Calculated properties

Calculations on Ge1 In1 Rh2 [No. 59] with DFT-r2SCAN yield a distance between the nearest rhodium and germanium atoms of 2.41 Å and a distance between the nearest rhodium and indium atoms of 2.78 Å. Calculations on strontium nitride (Sr3N2) [No. 12] with DFT-r2SCAN yield an average volume per atom of 21 Å³ per atom. Calculations on Cr2 O8 Pb1 Tl2 [No. 166] with DFT-r2SCAN yield a mean net atomic charge of Tl from Bader analysis of 0.87 e, a mean net atomic charge of Pb from Bader analysis of 1.59 e, a mean net atomic charge of Cr from Bader analysis of 2.16 e and a mean net atomic charge of O from Bader analysis of -0.96 e. Calculations on Cl8 Fe2 Po1 [No. 12] with r2SCAN+U+rVV10 yield an E_f of -0.9 eV/atom.